First-principles data

- rhombohedral Pb₂HfNbO₆ (R3m): DFT-HSE06 (remark: without LO-TO splitting) highest optical phonon frequency at Γ 778 1/cm
- monoclinic Nb₉Fe₂Ru (C2/m), biaxially strained by +2% in the (001) plane: DFT-r2SCAN (remark: without LO-TO splitting) highest optical phonon frequency at Γ 262 1/cm
- Tm3PbC (Pm-3m): DFT-r2SCAN (remark: without LO-TO splitting) highest optical phonon frequency at Γ 425 1/cm
- Mo5Al (Cmmm): DFT-HSE06 (remark: without LO-TO splitting) highest optical phonon frequency at Γ 375 1/cm
- tetragonal AgLa₂Y (I-4m2): DFT-PBEsol (remark: without LO-TO splitting) highest optical phonon frequency at Γ 121 1/cm
- triclinic Pb(AsF₆)F (P-1): r²SCAN+rVV10 (remark: without LO-TO splitting) highest optical phonon frequency at Γ 696 1/cm
- hexagonal Nb₄Li₃ (P6/mmm): DFT-PBEsol (remark: without LO-TO splitting) highest optical phonon frequency at Γ 586 1/cm
- rhombohedral Cd₃Be₂Se₂Te₃ (R3m): DFT-PBEsol (remark: without LO-TO splitting) highest optical phonon frequency at Γ 489 1/cm